HSE06 hybrid DFT predicts that Rh on Al's site in amorphous HfAl2O5 (remark: this method missed its lab check; a learned potential made the glass) has a std. dev. over sites, vertical level vs. VBM, +1 → 0 of 0.38 eV, a std. dev. over sites, vertical level vs. VBM, 0 → +1 of 0.21 eV, a std. dev. over sites, vertical level vs. VBM, 0 → -1 of 0.47 eV, a std. dev. over sites, vertical level vs. VBM, -1 → 0 of 0.35 eV, a std. dev. over sites, vertical level vs. VBM, -1 → -2 of 0.35 eV and a std. dev. over sites, vertical level vs. VBM, -2 → -1 of 0.72 eV.